{"compound": "AgGaAl2As2Te2", "space_group": "#115", "system": "carriers: electrons", "method": "PBEsol, with the gap widened to HSE06's", "electronic permittivity with the gap widened to HSE06's": 8.6, "static permittivity with the gap widened to HSE06's": 10.6}
{"compound": "Cs3Ag3P2", "space_group": "#166", "method": "PBEsol, with the gap widened to HSE06's", "electronic permittivity with the gap widened to HSE06's": 6.3, "static permittivity with the gap widened to HSE06's": 12.4}